Simulation summary

Within r²SCAN, diniobium pentoxide (space group P212121) is found to have an average Bader volume per Nb atom of 9.9 Å^3 and an average Bader volume per O atom of 15.9 Å^3.